DFT results

r²SCAN with the coupling to phonons run on Sc-Ni-In compound Sc₃Ni₂In₃ in P-62m finished: Sommerfeld coefficient γ in r2SCAN, with any correction for spin-orbit coupling = 14.52 mJ/(mol K²)
DFT-PBEsol run on Li₂YO₆I(11-20) surface in R-3, 5.1 Å slab finished: surface electron affinity = 5.07 eV
HSE06 + SOC run on NH₄BPO₄F in P2₁3, electron transport finished: Seebeck coefficient at 300 K (doping 1e+18 per cm³) = -420 μV/K, Seebeck coefficient at 300 K (doping 1e+19 per cm³) = -227 μV/K, Seebeck coefficient at 300 K (doping 1e+20 per cm³) = -74 μV/K
DFT-PBEsol run on HfTa₂NbC₄ (hafnium tantalum niobium carbide) in P4/mmm finished: elastic constant C33 = 690.3 GPa, elastic constant C44 = 181.7 GPa, Poisson's ratio (Hill average) = 0.218, longitudinal speed of sound in a polycrystal = 6.913 km/s, transverse speed of sound in a polycrystal = 4.150 km/s, elastic Debye temperature = 610.1 K
r²SCAN + SOC run on PNF₂ in Cmc2₁, electron transport finished: Seebeck coefficient at 300 K (doping 1e+18 per cm³) = -423 μV/K, Seebeck coefficient at 300 K (doping 1e+19 per cm³) = -231 μV/K, Seebeck coefficient at 300 K (doping 1e+20 per cm³) = -83 μV/K, Seebeck coefficient at 300 K (doping 1e+21 per cm³) = -78 μV/K
DFT-r2SCAN run on Ba-In-Al compound Ba₄In₃Al in Pmm2 finished: electrons per atom (filled shells, Ba 5p) = 6.0, band centre from the Fermi level (filled shells, Ba 5p) = -14.20 eV, electrons per atom (filled shells, In 5s) = 1.5, band centre from the Fermi level (filled shells, In 5s) = -5.09 eV, electrons per atom (filled shells, In 5p) = 2.8, band centre from the Fermi level (filled shells, In 5p) = -1.28 eV
r²SCAN+D3(BJ) run on AgAuS₂ (silver gold sulfide) in C2/m, biaxially strained by +2.25% in the (010) plane, cell otherwise fixed finished: reflectance at 589 nm = 41.62 %, refractive index at 589 nm = 2.971, extinction coefficient at 589 nm = 2.142, refractive index at 193 nm = 1.854, extinction coefficient at 193 nm = 2.036
r²SCAN with HSE06 band edges run on Ca₂PdO₄ (calcium palladium oxide) in Pbam, palladium self-interstitial finished: emission width at 300 K (hole capture at charge 0) = 0.34 eV
MACE-MPA-0 (machine-learned potential) run on Ca₃HfMoO₇ (calcium hafnium molybdenum oxide) in I4mm (remark: without LO-TO splitting) finished: highest zone-center phonon frequency = 700 cm-1
DFT-r2SCAN run on Ce₃Pd₆Sb₅ (cerium palladium antimonide) in Pmmn finished: theoretical band gap = 0.00 eV
r²SCAN+U run on La₃MoO₆ (lanthanum molybdenum oxide) in R-3, (10-11) surface, terminated by a half layer of Mo over O, from the bulk band edges finished: surface electron affinity = 0.82 eV
DFT-r2SCAN run on Y-Sc-Ga compound Y₅Sc₄Ga₄ in I4/m finished: Curie Weiss temperature = 3.5 K
r²SCAN+SOC run on ScCuSe₂ (scandium copper selenide) in C2/m, (100) surface, 12.5 Å slab (remark: doubtful: it includes the strain energy of another functional's geometry) finished: surface energy = 0.33 J/m2
r²SCAN+rVV10 run on ScHSSe in Cmc2₁ finished: volume = 21.7 Å³/atom
DFT-r2SCAN run on Mg2AgBi in P4/mmm finished: field gradient Vzz (Mg) = -0.51 ×10²¹ V/m², field gradient's asymmetry (Mg) = 0.13, quadrupole coupling size (Mg) = 2.45 MHz, highest NQR line (Mg) = 0.731 MHz, field gradient Vzz (Ag) = -1.57 ×10²¹ V/m², field gradient's asymmetry (Ag) = 0.00
DFT-r2SCAN run on Nd₅Si₃C(0001) surface in P6₃/mcm finished: surface energy = 0.78 J/m2
r²SCAN+rVV10 run on Cs2ZnP2Se6 in P-1 finished: hole mass (at 22° from [1−1−1]) = 3.0 m_e, hole mass (at 13° from [01−1]) = 3.3 m_e, hole mass (at 18° from the normal to the bc plane) = 6.4 m_e
DFT-r2SCAN run on KInCl2 in R-3m finished: hole mass (harmonic mean over directions) = 2.451 m_e
LAK run on InRuNi2C in P4/mmm finished: theoretical band gap = 0.00 eV
r²SCAN+rVV10 run on La₃AlS₆ (lanthanum aluminum sulfide) in Cmc2₁, temp. 300 K finished: lattice thermal conductivity (a) = 3.3 W/(m K), lattice thermal conductivity (b) = 2.8 W/(m K), lattice thermal conductivity (c) = 3.9 W/(m K)
DFT-r2SCAN run on Rb2Co2RhS4 in Fmmm finished: electron mass (along b) = 0.48 m_e, electron mass (along a) = 2.3 m_e, electron mass (along c) = 17 m_e
DFT-r2SCAN run on stannite Cu₂CdSnSe₄ in I-42m finished: states at Fermi level with spin-orbit coupling = 0.00 per eV per atom
DFT-r2SCAN run on BaCu4Ga2 in I4/mcm finished: mean Bader basin volume (Ba) = 24.7 Å³, mean Bader basin volume (Cu) = 14.8 Å³, mean Bader basin volume (Ga) = 17.8 Å³
r²SCAN+rVV10 run on La-Ga-Bi compound La₅Ga₂Bi₂ in Cmce finished: states at the Fermi level = 0.54 per eV per atom
r²SCAN+rVV10 run on C7H7ClCuNO2 in P21/c finished: hole mass (along a) = 18 m_e
DD-RSH-CAM run on low-temperature La₂WO₆, lanthanum antisite on the tungsten site, site 4a: 0.04 0.38 0.13 finished: transition level above valence band (-1/-3) = 2.78 eV, transition level below conduction band (-1/-3) = 3.01 eV
DFT-r2SCAN run on Cu-In-Ga compound Cu₄InGa in F-43m finished: states at the Fermi level per eV per atom of its element (Cu 3d) = 0.090, states at the Fermi level per eV per atom of its element (In 5s) = 0.060, states at the Fermi level per eV per atom of its element (In 5p) = 0.29, states at the Fermi level per eV per atom of its element (Ga 4s) = 0.055, states at the Fermi level per eV per atom of its element (Ga 4p) = 0.32
DFT-r2SCAN run on BaSrY₂₆Zn₅S₂₃ in P4/mmm finished: formation energy = -1.92 eV/atom
DFT-PBEsol run on Ir-Al compound Ir₃Al in I4/mcm, under 15 GPa finished: reflectance at 589 nm = 57.98 %, refractive index at 589 nm = 3.782, extinction coefficient at 589 nm = 3.624, refractive index at 193 nm = 1.645, extinction coefficient at 193 nm = 1.931
DFT-r2SCAN run on Ni₃Ir₂B₂ (nickel iridium boride) in C2/m finished: volume = 10.2 Å³/atom
r²SCAN+rVV10 run on PtTe₂ (0001) on top of Ru (0001) finished: work of separation = 2.11 J/m², shortest distance across = 2.57 Å, contact potential = -0.66 eV
DFT-r2SCAN run on Nb-W-Mo compound Nb₂W₆Mo₃ in C2/m, (100) surface, 14.2 Å slab finished: mean distance to the nearest neighbour = 2.644 Å, distance between the film's outermost nuclei = 12.68 Å, shortest distance between two atoms = 2.517 Å